With r2SCAN+rVV10, we obtain for trithallium lead pentabromide [No. 19] a mean Tl Bader volume of 30.1 Å3, a mean Pb Bader volume of 25.1 Å3 and a mean Br Bader volume of 35.0 Å3.